Computed values

Formula & Symmetry & Case & measured & Theory & Remark & Heat of formation [eV/atom] \\
\hline
Li$_2$TeO$_4$ (lithium tellurate) & P4$_1$22 & - & - & r2SCAN meta-GGA & - & -1.7 \\
3R-ScAgO$_2$ & - & - & - & r2SCAN+D3(BJ) & - & -2.5 \\
Cs-Tl-Sn compound CsTl$_3$Sn & Cmcm & - & - & r2SCAN+rVV10 & - & -0.2 \\
barium mercury sulfide BaHgS$_2$ & Pmc2$_1$ & - & - & revPBE+D3 & - & -1.3 \\
GaICl6 & P21 & - & - & r2SCAN+rVV10 & - & -0.9 \\
K$_2$GeO$_3$ (potassium metagermanate) & Cmc2$_1$ & - & - & HSE06 hybrid DFT & - & -1.8 \\
ordered Hg$_{0.25}$Mg$_{0.5}$Zn$_{0.25}$Te & Pmm2 & - & - & DFT-LDA & - & -0.5 \\
perovskite gadolinium orthogallate & - & - & - & r2SCAN meta-GGA & - & -2.9 \\
Sc6Co16Si7 & Fm-3m & - & - & r2SCAN meta-GGA & - & -0.5 \\
GeS$_2$ (germanium(IV) sulfide) & Pa-3 & - & GeS2 (phase not stated): formation enthalpy -125.4 kJ/mol (298 K) & r2SCAN+D3(BJ) & - & 0.0 \\
Ba-Pt-Pd compound Ba$_2$PtPd & P2$_1$/m & - & - & r2SCAN meta-GGA & - & -0.7 \\
Sc-Pd-Au compound ScPd$_2$Au & P4/mmm & - & - & GGA-PBEsol & - & -0.9 \\
Al$_{8}$Mn$_{4}$Y & I4/mmm, #139 & - & - & r2SCAN meta-GGA & - & -0.4 \\
Zn$_2$InPN$_4$ & Pmn2$_1$ & - & - & r2SCAN meta-GGA & - & -0.5 \\
cesium hafnium selenide Cs$_4$HfSe$_4$ & I-42m & - & - & r2SCAN+rVV10 & - & -1.5 \\
VMn3Co4 & I4/mmm & - & - & r2SCAN meta-GGA & - & -0.2 \\
HgVC$_4$N$_4$S$_4$ & I-4 & - & - & r2SCAN meta-GGA & - & 0.0 \\
PrOs4P12 & Im-3 & - & - & r2SCAN meta-GGA & - & -0.7 \\
KNa$_4$CuO$_2$Se & P4/mmm & - & - & r2SCAN meta-GGA & - & -1.2 \\
calcium gallium arsenide Ca$_3$Ga$_3$As$_4$ & C2/m & - & - & r2SCAN meta-GGA & - & -0.9 \\
scheelite-type barium molybdate(VI) & - & - & formation enthalpy -370 kcal/mol (298 K) & MS-PBEl & - & -2.5 \\
Pd-Pt-Ga compound PdPt$_3$Ga$_2$ & Pmc2$_1$ & - & - & r2SCAN meta-GGA & - & -0.6 \\
AgIn$_x$Al$_{1-x}$Te$_2$ (x = 0.9) & I-42d & random mixed crystal & - & r2SCAN+rVV10 & - & -0.3 \\
GdI$_2$ (gadolinium(II) iodide) & P6$_3$/mmc & - & - & r2SCAN+rVV10 & - & -1.5 \\
Mn-Co-Ni compound Mn$_4$Co$_3$Ni & P4/mmm & - & - & r2SCAN meta-GGA & - & -0.2 \\
ruthenium arsenide Ru$_3$As & Pm-3n & - & - & DFT-LDA & doubtful: it includes the strain energy of another functional's geometry & 0.6 \\
Y$_{10}$O$_9$(O$_2$)$_6$ & P1 & - & - & r2SCAN+rVV10 & - & -3.2 \\
V3Cr3Sn2 & R-3 & 2 + 2 superlattice & - & GGA-PBEsol & - & 0.0 \\
palladium lead silicide Pd$_{16}$PbSi$_{15}$ & Cm & - & - & r2SCAN meta-GGA & - & -0.5 \\
RbKO2 & Aem2 & 1 + 1 superlattice & - & mBEEF & - & -1.2 \\
KSbSe$_2$ & P-1 & - & - & r2SCAN, corrected for spin-orbit coupling & - & -0.8 \\
Ta-Ni-In compound TaNi$_2$In & Fm-3m & - & - & r2SCAN+rVV10 & - & -0.2 \\